Simulation summary

With r²SCAN, we obtain for AuGa (space group Pm-3m) a unit cell volume of 34.92 Å³ and a number of atoms in the cell of 2. Calculations on IrNi3Zr2Si4 (space group P-4m2) with r²SCAN yield a unit cell volume (Z = 1) of 139.7 Å³ and a volume per atom of 13.97 Å³. Calculations on AlZr3N (space group Cmcm) with PET-OMAD-S (machine-learned potential) yield a unit cell volume of 341.4 Å³, a number of formula units Z of 4 and a volume per atom of 17.07 Å³. With HSE06, we obtain for AlZnSbSe (space group R3m) a unit cell volume (hexagonal axes) of 317.3 Å³ and a number of formula units Z of 3. With r²SCAN, we obtain for Pb2BaTe3 (space group P-3m1) a unit cell volume (12 atoms) of 454.3 Å³ and a volume per atom of 37.86 Å³. Calculations on In2Cu3Sb4 (space group P3) with r2SCAN+rVV10 yield a unit cell volume of 1837 Å³, a number of atoms in the cell of 72 and a volume per atom of 25.52 Å³. With LDA, we obtain for LaRbS2 (space group R-3m) a unit cell volume (hexagonal axes) of 345.0 Å³ and a number of formula units Z of 3. Calculations on P4O7S (space group P21/m) with r2SCAN+rVV10 yield a unit cell volume of 327.4 Å³ and a number of formula units Z of 2.